Simulation summary

According to r2SCAN+U shifted to the HSE06 gap, CePO4 (P6222) has an onset of direct absorption at 1 per μm of 6.63 eV, a calculated onset above band gap of 1.92 eV, an onset of direct absorption at 10 per μm of 8.25 eV, a direct absorption at 589 nm of 0.00 per μm and an efficiency of an ideal solar cell 0.5 μm thick by direct absorption of 0.0 %.
According to r2SCAN+rVV10, Rb2NbS3 (P-1) has a calculated band gap of 1.22 eV.
At the r2SCAN+U level, VP3O9 (P212121) shows an effective density of valence states at 300 K of 8.4e+20 per cm³, a distance to the next valence band of its spin of 0.00 eV and a distance to the valence top of the other spin of 1.97 eV.
According to r2SCAN + spin-orbit coupling, Mn3VSe8 (R-3m) has a magnetic anisotropy constant of -1.07 MJ/m³, a magnetic anisotropy energy of -0.43 meV per magnetic atom and a spin magnetisation of 0.46 T.
At the DFT (PBEsol) level, TaCrBe (Imma) shows an energy of formation of -0.09 eV/atom.
According to DFT (r2SCAN), the zirconium tin oxide ZrSn2O6 (P-31m) has a lattice thermal conductivity in r2SCAN at 300 K in the best direction of 17.68 W/(m K).
At the r2SCAN+rVV10 level, Na2C6O6S2Cl4·2H2O (P21/c) shows an energy above hull of 229 meV/atom, a cohesive energy of 4.44 eV/atom and a density of 2.25 g/cm³.
At the GLLB-SC level, the mercury zinc telluride HgZn2Te3 (P3m1) shows a hole mass (harmonic mean over directions) of 0.117 m_e.